1. MgAs₂Te₄ (#166): r²SCAN+rVV10 phonon contribution to the entropy (T = 50 K) 49.7 J/(mol K), phonon contribution to the entropy (T = 100 K) 129.5 J/(mol K), phonon contribution to the entropy (T = 200 K) 235.9 J/(mol K), phonon contribution to the entropy (T = 298 K) 302.4 J/(mol K), phonon contribution to the entropy (T = 600 K) 422.8 J/(mol K), phonon contribution to the entropy (T = 1000 K) 511.7 J/(mol K)
2. GaPtCaSr (#38): r2SCAN energy above the ground-state hull 52 meV/atom, E_coh per atom 3.86 eV atom⁻¹, DOS at E_F 0.56 per eV per atom, Sommerfeld constant without mass enhancement 5.24 mJ/(mol K²), mass density 6.02 g/cc, ΔE_f with SOC -0.737 eV atom⁻¹
3. Rh₂BaGeP (#107): PBEsol+DMFT linear specific heat coefficient γ 5.120 mJ/(mol K²)
4. MnTaO4 (C2/m): r²SCAN+U C_V at 50 K 15.6 J/(mol K), C_V at 100 K 45.0 J/(mol K), C_V at 200 K 89.4 J/(mol K), C_V at 298 K 112.2 J/(mol K), C_V at 600 K 137.4 J/(mol K), C_V at 1000 K 145.2 J/(mol K)
5. V₃Ta₂B₆ (#65): r2SCAN energy above the ground-state hull 51 meV/atom, E_coh per atom 6.93 eV atom⁻¹, DOS at E_F 0.33 per eV per atom, Sommerfeld constant without mass enhancement 8.5 mJ/(mol K²), mass density 9.18 g/cc, ΔE_f with SOC -0.831 eV atom⁻¹
6. Hf (hafnium metal) (#166): r2SCAN energy above the ground-state hull 35 meV/atom, E_coh per atom 6.33 eV atom⁻¹, DOS at E_F 0.87 per eV per atom, Sommerfeld constant without mass enhancement 2.06 mJ/(mol K²), mass density 13.21 g/cc, ΔE_f with SOC 0.034 eV atom⁻¹; vs lab value: Hf (P63/mmc): cohesive energy 148.5 kcal/mol, or 6.44 eV per atom (298 K); Hf (hcp, P63/mmc): density 13.1 g/cm³ (293 K); Hf (hex, P63/mmc): Sommerfeld coefficient 2.16 mJ/(mol K²)
7. NbWZr2S8 (P3m1), at 1.5 GPa: PBEsol+DMFT linear specific heat coefficient γ 7.79 mJ/(mol K²)
8. PbMg8Cd7O16 (P-1): a learned potential, harmonic, at constant volume, on a structure that the potential relaxed and DFT didn't constant-volume heat capacity C_V at 298 K (MLIP, harmonic approximation) 662 J/(mol K)
9. CuSrBS₄ (#136): harmonic phonons in HSE06 (as a correction to r²SCAN's) vibrational contribution to the entropy at T = 298 K at the HSE06 level 191.8 J/(mol K), HSE06 harmonic constant-volume heat capacity C_V at 298 K 144.9 J/(mol K), HSE06 ratio of the top to the bottom of the first phonon gap (1 if gapless) 1.06, maximum HSE06 phonon frequency at Γ (no NAC) 759 cm-1, frequency of the most unstable phonon mode in HSE06 (negative, or 0 if all modes are stable) 0 cm-1, HSE06 frequency of the softest zone-centre optic mode (negative when imaginary) 46 cm-1
10. SrMg2SbBi (P3m1): PBEsol frequency of the lowest Γ-point optical mode (negative values denote imaginary frequencies) 64.11 cm-1, average linear thermal expansion coefficient at 300 K 14.59 10⁻⁶/K, linear thermal expansion coefficient perpendicular to the c axis at 300 K 12.66 10⁻⁶/K, CTE ∥ c at 300 K 18.43 10⁻⁶/K, mean Gruneisen parameter ⟨γ⟩ (300 K) 1.291, C_P(T = 300 K) 121.50 J/(mol K)
11. RuPdSi (F-43m): PBEsol+DMFT linear specific heat coefficient γ 6.219 mJ/(mol K²)
12. CoPt4Ni (P4/mmm), +0.75% uniaxial strain along [100]: PBEsol+DMFT linear specific heat coefficient γ 69.24 mJ/(mol K²)
13. Ru₃FeSc₄ (#229): PBEsol+DMFT linear specific heat coefficient γ 60.416 mJ/(mol K²)
14. Al₂ZrSi (#139): PBEsol frequency of the lowest Γ-point optical mode (negative values denote imaginary frequencies) 115.9 cm-1, average linear thermal expansion coefficient at 300 K 10.81 10⁻⁶/K, linear thermal expansion coefficient perpendicular to the c axis at 300 K 8.666 10⁻⁶/K, CTE ∥ c at 300 K 15.09 10⁻⁶/K, mean Gruneisen parameter ⟨γ⟩ (300 K) 1.670, C_P(T = 300 K) 91.76 J/(mol K)
15. Nb₂LaBaO₆ (#123): PBEsol+DMFT linear specific heat coefficient γ 12.96 mJ/(mol K²)
16. Cr₂AgTe₄ (#227): r²SCAN+rVV10 phonon contribution to the entropy (T = 50 K) 42.7 J/(mol K), phonon contribution to the entropy (T = 100 K) 112.0 J/(mol K), phonon contribution to the entropy (T = 200 K) 212.1 J/(mol K), phonon contribution to the entropy (T = 298 K) 277.9 J/(mol K), phonon contribution to the entropy (T = 600 K) 396.9 J/(mol K), phonon contribution to the entropy (T = 1000 K) 485.8 J/(mol K)